compound & symmetry & case & experiment & theory & remark & result \\
\hline
ZnRhTi$_{4}$ & P4/mmm, No. 123 & - & - & DFT (r2SCAN) & - & E$_{form}$ -0.42 eV/atom \\
NiMoB$_{2}$O$_{6}$ & R$\bar{3}$, No. 148 & temperature: 300 & - & Boltzmann equation in r²SCAN+U & without scattering by spins & average lattice thermal conductivity at 300 K (r2SCAN+U) 17.4 W m⁻¹ K⁻¹; lattice thermal conductivity along the least conductive direction at 300 K (BTE, r2SCAN+U) 14.94 W m⁻¹ K⁻¹; ratio of maximum to minimum directional lattice thermal conductivity at 300 K from the Boltzmann transport equation with r2SCAN+U 1.24 \\
ZrSeS & P3m1 & - & ZrSeS (P-3m1): band gap 1.46 eV (single crystal, n-type, approximate) & hybrid DFT (HSE06) & - & theoretical direct band gap 2.05 eV; theoretical fundamental gap including spin–orbit effects 1.19 eV; theoretical minimum direct band gap with spin-orbit coupling 1.91 eV \\
Al$_{2}$GaAs$_{3}$ & I$\bar{4}$m2, No. 119 & -2.4% biaxial strain parallel to (110) & - & DFT (r2SCAN) & - & strain-induced change in total energy 10.60 meV per atom; direction-averaged in-plane stress σ$_{ip}$ (positive for tension) -3.152 GPa \\
Ta$_{2}$Se & P4/nmm, No. 129 & T/K = 300 & - & r²SCAN+rVV10 & - & median heat-carrier speed in the least thermally conductive direction 1.3 km/s; median lifetime of phonons carrying heat along the worst-conducting direction 110 ps \\
In$_{3}$Mg$_{2}$Ca & P6$_{3}$/mmc, No. 194 & - & - & DFT (r2SCAN) & - & mean atomic volume 25.2 Å³ per atom \\
SnIn$_{2}$ZnP$_{4}$ & I$\bar{4}$2m, No. 121 & holes & - & HSE06 + spin-orbit coupling & - & peak relaxation-time-normalized power factor at 300 K 13 ×10¹⁰ W/(m K² s); peak relaxation-time-normalized power factor at 600 K 41 ×10¹⁰ W/(m K² s); peak relaxation-time-normalized power factor at 900 K 74 ×10¹⁰ W/(m K² s) \\
amorphous Hf40Si37Al23 oxide & - & - & - & r²SCAN with HSE06's shift & a learned potential made the glass & theoretical Tauc band gap 5.929 eV; refractive index at 633 nm 1.785 \\
BaGeReO6 & P312 & - & - & hybrid DFT (HSE06) & - & maximum absolute local magnetic moment on Re (atomic-sphere integration) 0.45 μB \\
ZnCuNi$_{3}$La & P2/m, No. 10 & - & - & DFT (r2SCAN) & metallic, and in good metals electrons carry most of the heat & B/G 2.38; v$_{l}$ 4.84 km/s; shear-wave speed c$_{s}$ 2.51 km/s; v$_{m}$ 2.81 km/s; θ$_{Debye}$ 341 K; amorphous limit of the lattice thermal conductivity 0.91 W m⁻¹ K⁻¹ \\
Mg$_{2}$Ba$_{2}$B$_{2}$TeO$_{10}$ & Cmce, No. 64 & - & - & DFT (r2SCAN) & - & B/G 2.45; v$_{l}$ 5.84 km/s; shear-wave speed c$_{s}$ 3.00 km/s; v$_{m}$ 3.36 km/s; θ$_{Debye}$ 434 K; amorphous limit of the lattice thermal conductivity 1.2 W m⁻¹ K⁻¹ \\
C$_{10}$H$_{8}$Cl$_{2}$N$_{2}$O$_{2}$ & Cc, No. 9 & - & - & r²SCAN+rVV10 & - & m$_{e}$* 3.10 m_e \\
LiClO$_{4}$·3H$_{2}$O & P6$_{3}$mc, No. 186 & - & - & r²SCAN+rVV10 and r²SCAN & - & Fröhlich coupling constant α for electrons 3.07; electron polaron stabilization energy 217 meV; effective mass of the electron polaron 1.1 m_e; Fröhlich polaron coupling constant for holes 16.2; effective LO phonon energy ħω_LO 68 meV \\
TiAl3-type Pt$_{3}$V & - & uniaxial strain ε = +0.75% along [110] & - & DFT (PBEsol) & - & min. optical phonon freq. at Γ (imag. as negative) 117.5 cm^-1 \\
InCo$_{2}$Nb$_{2}$ & P4/mbm, No. 127 & - & - & DFT (r2SCAN) & - & E$_{form}$ -0.08 eV/atom \\
LaNi2SnP & P4/nmm & (100) surface, 4.3 Å film & - & hybrid DFT (HSE06) & - & work function 3.90 eV \\
CdN$_{6}$ & C2, No. 5 & uniaxial strain ε = +2.4% along [100] & - & DD-r²SCANH & - & theoretical bandgap energy 4.87 eV \\
GaAg$_{2}$YS$_{4}$ & P1, No. 1 & - & - & DFT (r2SCAN) & - & mean atomic volume 22.5 Å³ per atom \\
Ca3AuSn3Ge2 & P-62m & - & - & DFT (r2SCAN) & metallic, and in good metals electrons carry most of the heat & B/G 5.42; v$_{l}$ 3.39 km/s; shear-wave speed c$_{s}$ 1.30 km/s; v$_{m}$ 1.48 km/s; θ$_{Debye}$ 151 K; amorphous limit of the lattice thermal conductivity 0.39 W m⁻¹ K⁻¹ \\
Ti5Al2 & C2/m & - & - & DFT (PBEsol) & - & min. optical phonon freq. at Γ (imag. as negative) 158.5 cm^-1 \\
CsSrLaBr6 & P-31c & - & - & hybrid DFT (HSE06) & - & theoretical bandgap energy 5.89 eV \\
(100)-oriented SiC$_{6}$As$_{2}$H$_{18}$Cl$_{4}$ surface & P2$_{1}$/c, No. 14 & - & - & r²SCAN+rVV10 & - & specific surface energy 0.11 J m⁻² \\
W$_{3}$Nb$_{2}$B$_{2}$ & C2/m, No. 12 & - & - & DFT (r2SCAN) & - & N(E$_{F}$) with SOC 0.31 per eV per atom; cohesive energy per atom with spin-orbit coupling (SOC) 7.22 eV/atom \\
Zn$_{2}$Cd$_{2}$MgO$_{5}$ & C222, No. 21 & - & - & DFT (r2SCAN) & - & crystal density 5.649 g cm⁻³; mean nearest-neighbour (NN) spacing 2.019 angstrom; a-axis length 4.775 angstrom; length of lattice vector b 23.67 angstrom; unit-cell edge length c 4.783 angstrom \\
Pd2AgHg & I4/mmm & (112) surface & - & DFT (PBEsol) & - & specific surface energy 1.22 J m⁻² \\
(101)-oriented SnHgAs$_{2}$ surface & I$\bar{4}$2d, No. 122 & - & - & DFT (r2SCAN) & - & specific surface energy 0.39 J m⁻² \\
perovskite gadolinium orthogallate & - & T/K = 300 & - & DFT (r2SCAN) & - & κ$_{L}$ 6.9 W m⁻¹ K⁻¹; κ$_{lat}$ without phonon-isotope scattering 6.9 W m⁻¹ K⁻¹; κ$_{lat}$ (grain size 100 nm) 4.4 W m⁻¹ K⁻¹; thermal diffusivity due to phonons 2.3 mm²/s; isochoric volumetric heat capacity 2.93 MJ/(m³ K); anharmonic phonon linewidth as a percentage of phonon frequency (weighted by heat capacity) 2.3 \\
C$_{7}$H$_{7}$KO$_{6}$S & P$\bar{1}$, No. 2 & - & - & r²SCAN+rVV10 & without LO-TO splitting & highest optical phonon frequency at Γ 3628 cm^-1 \\
Au$_{2}$SrBaSb$_{2}$ & P$\bar{3}$m1, No. 164 & - & - & r²SCAN+rVV10 & - & electric field gradient V$_{zz}$ at Sb -23.9 ×10²¹ V/m²; EFG asymmetry parameter η at the Sb site 0.00; absolute value of eQV_zz/h at the antimony nucleus 314 MHz; highest ν$_{NQR}$(Sb) 94.3 MHz \\
ZrSi2 & C2/c & Sb substituting for Si (next to 2 Si and 6 Zr), 1 in 20 & - & DFT (r2SCAN) & - & a-axis length 3.718 angstrom; length of lattice vector b 14.97 angstrom; unit-cell edge length c 3.689 angstrom; average distance from the dopant site to its 8 nearest neighbors 2.841 angstrom; lattice volume change on a per-atom basis 2.152 % \\
InPS4 & I-4 & (100) surface, ending in S over S and InP, from the bulk band edges & - & DFT (r2SCAN) & - & surface electron affinity 3.82 eV \\
Sc3O3N & P21/m & - & - & DFT (r2SCAN) & - & E(VB) − E(VB−1) 0.06 eV \\